Crystal & Space group & Functional & Unit cell volume (6 atoms) [Å³] \\
\hline
CdSeSn₂Te₂ & P3m1, No. 156 & DFT (PBEsol) & 168.7 \\